Simulation summary

monoclinic Ba₃Sc₂Bi₄ (C2/m) (-1.5% biaxial strain in the (100) plane) was studied in GW (G0W0@PBE), where its calculated minimum direct band gap equals 1.137 eV.
Within DFT-r2SCAN, Ta4BC (P2/m) is found to have an average Bader volume of Ta of 15.5 Å³, an average Bader volume of B of 11.6 Å³ and an average Bader volume of C of 11.3 Å³.
Within r²SCAN+rVV10, cubic tantalum(110)/silica(100) [P4₁2₁2] is found to have a shortest interatomic distance across the interface of 1.96 Å.
Within EAM (force field), trigonal PtNiCu₂Al₆ (P3m1) is found to have a stiffness matrix element C44 of 15.35 GPa, a polycrystalline Poisson's ratio ν (Hill average) of 0.454, a polycrystalline longitudinal sound velocity of 4.112 km s⁻¹, a speed of sound (shear waves, polycrystal) of 1.189 km s⁻¹ and a Debye temperature ΘD from the average sound velocity of 160.5 K.